Simulation summary

compound; space group; theory; conventional cell volume (hexagonal axes, 39 atoms) [Å³]
Ti3Mo3Co7; R3m; MACE-MPA-0 (machine-learned potential); 499.2